At the r²SCAN shifted to the HSE06 gap level, K$_{2}$FeNp$_{3}$O$_{12}$ in C2/m, No. 12 shows a calculated optical absorption onset relative to E$_{g}$ of 0.00 eV, a photon energy at which the direct absorption coefficient reaches 10 μm⁻¹ of 4.08 eV, a direct absorption coefficient at 589 nm of 0.00 per μm and a η$_{max}$ of an ideal 0.5 μm thick solar cell (direct transitions only) of 2.6 %. According to r²SCAN+rVV10 shifted to the HSE06 gap, RbCuPaTe$_{3}$ in Cmcm, No. 63 has a calculated optical absorption onset relative to E$_{g}$ of 0.23 eV, a photon energy at which the direct absorption coefficient reaches 10 μm⁻¹ of 3.08 eV, a direct absorption coefficient at 589 nm of 2.2 per μm and a η$_{max}$ of an ideal 0.5 μm thick solar cell (direct transitions only) of 17.1 %. According to r²SCAN+rVV10 shifted to the HSE06 gap, LiNd$_{5}$Se$_{8}$ in I$\bar{4}$, No. 82 (remark: 4f levels left out) has a calculated optical absorption onset relative to E$_{g}$ of 0.24 eV, a photon energy at which the direct absorption coefficient reaches 10 μm⁻¹ of 2.94 eV, a direct absorption coefficient at 589 nm of 0.00 per μm and a η$_{max}$ of an ideal 0.5 μm thick solar cell (direct transitions only) of 13.2 %. At the r²SCAN+rVV10 shifted to the HSE06 gap level, K2ZrS3 in Cmcm shows a calculated optical absorption onset relative to E$_{g}$ of 0.08 eV, a photon energy at which the direct absorption coefficient reaches 10 μm⁻¹ of 2.90 eV, a direct absorption coefficient at 589 nm of 0.00 per μm and a η$_{max}$ of an ideal 0.5 μm thick solar cell (direct transitions only) of 11.2 %. According to r²SCAN shifted to the HSE06 gap, YAgCr$_{2}$O$_{8}$ in I$\bar{4}$, No. 82 has a calculated optical absorption onset relative to E$_{g}$ of 0.20 eV, a photon energy at which the direct absorption coefficient reaches 10 μm⁻¹ of 2.83 eV, a direct absorption coefficient at 589 nm of 0.00 per μm and a η$_{max}$ of an ideal 0.5 μm thick solar cell (direct transitions only) of 8.6 %. According to r²SCAN+rVV10 shifted to the HSE06 gap, Cs$_{8}$Sb$_{2}$Te in Immm, No. 71 has a calculated optical absorption onset relative to E$_{g}$ of 0.47 eV, a photon energy at which the direct absorption coefficient reaches 10 μm⁻¹ of 2.10 eV, a direct absorption coefficient at 589 nm of 10 per μm and a η$_{max}$ of an ideal 0.5 μm thick solar cell (direct transitions only) of 20.7 %. At the r²SCAN+U shifted to the HSE06 gap level, NaCaFe$_{2}$Si$_{4}$O$_{12}$ in P1, No. 1 shows a calculated optical absorption onset relative to E$_{g}$ of 0.00 eV, a direct absorption coefficient at 589 nm of 0.00 per μm and a η$_{max}$ of an ideal 0.5 μm thick solar cell (direct transitions only) of 10.7 %. At the r²SCAN+rVV10 shifted to the HSE06 gap level, La6PtCl11 in C2/m shows a calculated optical absorption onset relative to E$_{g}$ of 0.52 eV, a photon energy at which the direct absorption coefficient reaches 10 μm⁻¹ of 1.22 eV, a direct absorption coefficient at 589 nm of 25 per μm and a η$_{max}$ of an ideal 0.5 μm thick solar cell (direct transitions only) of 10.3 %. At the r²SCAN+rVV10 shifted to the HSE06 gap level, Rb3Sc2PuSe6 in C2/m shows a calculated optical absorption onset relative to E$_{g}$ of 0.75 eV, a photon energy at which the direct absorption coefficient reaches 10 μm⁻¹ of 3.53 eV, a direct absorption coefficient at 589 nm of 0.00 per μm and a η$_{max}$ of an ideal 0.5 μm thick solar cell (direct transitions only) of 5.1 %. According to r²SCAN+rVV10 shifted to the HSE06 gap, BaCuSiTe$_{3}$ in Pc, No. 7 has a calculated optical absorption onset relative to E$_{g}$ of 0.19 eV, a photon energy at which the direct absorption coefficient reaches 10 μm⁻¹ of 2.53 eV, a direct absorption coefficient at 589 nm of 0.00 per μm and a η$_{max}$ of an ideal 0.5 μm thick solar cell (direct transitions only) of 14.8 %. At the r²SCAN+rVV10 shifted to the HSE06 gap level, Ca$_{2}$SnSe$_{4}$ in Cmmm, No. 65 shows a calculated optical absorption onset relative to E$_{g}$ of 0.22 eV, a photon energy at which the direct absorption coefficient reaches 10 μm⁻¹ of 2.68 eV, a direct absorption coefficient at 589 nm of 4.2 per μm and a η$_{max}$ of an ideal 0.5 μm thick solar cell (direct transitions only) of 27.3 %. At the r²SCAN+rVV10 shifted to the HSE06 gap level, C$_{22}$H$_{36}$N$_{6}$NiO$_{2}$S$_{4}$ in P$\bar{1}$, No. 2 shows a calculated optical absorption onset relative to E$_{g}$ of 0.05 eV, a photon energy at which the direct absorption coefficient reaches 10 μm⁻¹ of 2.27 eV and a direct absorption coefficient at 589 nm of 0.00 per μm. At the r²SCAN shifted to the HSE06 gap level, CaLa$_{2}$Cu$_{2}$O$_{7}$ in I4/mmm, No. 139 shows a calculated optical absorption onset relative to E$_{g}$ of 0.52 eV, a photon energy at which the direct absorption coefficient reaches 10 μm⁻¹ of 2.23 eV, a direct absorption coefficient at 589 nm of 0.00 per μm and a η$_{max}$ of an ideal 0.5 μm thick solar cell (direct transitions only) of 13.8 %. According to r²SCAN+rVV10 shifted to the HSE06 gap, Rb$_{4}$OsN$_{3}$ in P$\bar{1}$, No. 2 has a calculated optical absorption onset relative to E$_{g}$ of 0.12 eV, a direct absorption coefficient at 589 nm of 2.2 per μm and a η$_{max}$ of an ideal 0.5 μm thick solar cell (direct transitions only) of 27.5 %. At the r²SCAN shifted to the HSE06 gap level, TlCuZrSe$_{3}$ in Cmcm, No. 63 shows a calculated optical absorption onset relative to E$_{g}$ of 0.16 eV, a photon energy at which the direct absorption coefficient reaches 10 μm⁻¹ of 2.22 eV, a direct absorption coefficient at 589 nm of 8.4 per μm and a η$_{max}$ of an ideal 0.5 μm thick solar cell (direct transitions only) of 27.7 %. At the r²SCAN+rVV10 shifted to the HSE06 gap level, Cs2PdI2Cl2 in Cmmm shows a calculated optical absorption onset relative to E$_{g}$ of 0.83 eV, a photon energy at which the direct absorption coefficient reaches 10 μm⁻¹ of 3.10 eV, a direct absorption coefficient at 589 nm of 0.00 per μm and a η$_{max}$ of an ideal 0.5 μm thick solar cell (direct transitions only) of 4.4 %.